formula & space group & system & theory & remark & result & measured \\
\hline
AgZn2GaAl & P21/m & - & r²SCAN & - & states at the Fermi level 0.25 per eV per atom & - \\
MoRu & Pm-3m & - & SCAN & - & volume 14.7 Å³ per atom & - \\
Cd3HgS2Te2 & P3m1 & - & r2SCAN+rVV10+SOC & - & energy of formation -0.52 eV per atom & - \\
Mn₄ZnAgSe₈ & F-43m, no. 216 & - & r²SCAN & - & shear modulus 18.2 GPa; Young's modulus 50.1 GPa; Poisson ratio 0.37; density 5.55 g/cm³; hydrostatic bulk modulus 66.7 GPa; universal anisotropy index 1.6 & - \\
Al₃ZnMg₃Ge₂ & P31m, no. 157 & neutral native Mg interstitial (Mgᵢ), 27-atom supercell & EV93 & - & density of states within about 0.4 eV of the Fermi level 0.342 states/eV per atom & - \\
alpha-praseodymium metaborate & - & - & r²SCAN & - & highest phonon frequency 1566 cm-1; highest longitudinal phonon frequency at gamma 1566 cm-1; mean phonon frequency 601 cm-1; Debye temperature of the mean phonon frequency 1154 K; widest phonon gap 43 cm-1; zero point energy 111.9 meV/atom & - \\
CuYS₂ & P2₁/c, no. 14 & - & r2SCAN shifted to the HSE06 gap & - & refractive index at 589 nm (nearly perpendicular to the bc plane) 2.96; refractive index at 589 nm (along b) 3.10; refractive index at 589 nm (at 3° from c) 3.12 & - \\
β-quartz beryllium difluoride & - & - & r²SCAN & - & refractive indices for light polarised (across c) 1.308; refractive indices for light polarised (along c) 1.311 & BeF2 (amorphous, glass): refractive index = 1.27 (at 589 nm); BeF2 (phase not stated): refractive index = 1.33 (at 590 nm) \\
K2NpI2Cl4 & C2/m & - & r2SCAN+rVV10 & - & cohesive energy 3.63 eV/atom; density 3.82 g/cm³; formation energy with spin-orbit coupling -1.988 eV/atom & - \\
AlInAs₂ (001) (P-4m2) [zincblende (100)] with a CdGeAs₂ (100) (I-42d) overlayer, lattice match 4 & - & - & r2SCAN+rVV10 & not checked against measurements & valence offset (film less substrate) 0.22 eV; conduction offset (film less substrate) -0.79 eV & - \\
Ti₂MnO₆ (100) surface & Pnnm, no. 58 & - & r²SCAN & - & surface energy 0.92 J/m² & - \\
Al₆Fe₄MnCd₄S₂₀ & I-42m, no. 121 & - & r²SCAN & the magnetic order is undecided & net moment 0.14 μB per atom & - \\
Bi2FeIrO8 & Cmmm & - & r2SCAN+U & - & volume 12.7 Å³ per atom & - \\
Ta₂BaNa₂O₇ & I4/mmm, no. 139 & - & r²SCAN & - & nearest neighbours (Ta–O) 1.83 Å; nearest neighbours (Na–O) 2.25 Å; nearest neighbours (Ba–O) 2.82 Å & - \\
MoSbO₅ & Pc, no. 7 & - & r2SCAN+rVV10 & - & density 5.65 g/cm³; energy above competing phases 22 meV/atom; cohesive energy 5.14 eV/atom & - \\
BiLaOTe₂ & P4/nmm, no. 129 & - & r2SCAN+rVV10 shifted to the HSE06 gap & - & calculated onset above band gap 0.01 eV; onset of direct absorption at 10 per μm 0.99 eV; direct absorption at 589 nm 57 per μm; efficiency of an ideal solar cell 0.5 μm thick by direct absorption 30.2 % & - \\
ordered Mg₀.₂Cd₀.₈O (210) surface & I-4, no. 82 & outermost layer O, subsurface MgCd₄O₃ & r²SCAN & - & surface energy 1.03 J/m² & - \\
Zn₂PbCs₃F₉ & P-3m1, no. 164 & - & r²SCAN & - & electrons per atom (filled shells, Zn 3d) 10; band centre from the valence band top (filled shells, Zn 3d) -3.90 eV; electrons per atom (filled shells, F 2p) 5.8; band centre from the valence band top (filled shells, F 2p) -2.72 eV & - \\
Ir₂P (110) (Fm-3m)/La₂Zr₂O₇ (110) (Fd-3m) & - & - & r2SCAN+rVV10 & this method failed a lab check: work of separation & work of separation 1.05 J/m² & - \\
ScTe₃ & Cmcm, no. 63 & - & r2SCAN+D4 & - & energy of formation -0.81 eV per atom & - \\
Ba4Sb2SiSe11 & Cmc21 & - & r2SCAN+rVV10 & - & density 5.29 g/cm³ & Ba4Sb2SiSe11 (orthorhombic, Cmcm): density = 5.291 g/cm³ (170 K, calculated from X-ray cell) \\
Li₄Be₃P₃O₁₂Br sodalite & - & - & r²SCAN & - & powder d 0.44 pm/V; largest d with pump and harmonic polarised alike 0.60 pm/V; refractive index 1.572; Miller ratio 0.137 pm/V & - \\
CrInCl₄ & C2/c, no. 15 & - & r2SCAN+U+rVV10 & - & site moments (Cr) 2.71 μB & - \\
AlCoPtTi & F-43m, no. 216 & - & PBEsol+SOC & not the ground state & density of states within about 0.2 eV of the Fermi level 0.765 states/eV per atom; largest spin moment on one atom 1.280 μB; largest orbital moment on one atom, in size 0.031 μB & - \\